crystal, space group, theory, volume of the unit cell (6 atoms) [Å³], volume per atom [Å³]
orthorhombic YSeF, No. 59, HSE06+D3, 138.1, 23.01